First-principles data

Compound  Space group  Method  Total spin moment [μB per formula unit]
Co3Rh5  No. 123  GGA-PBEsol  4.93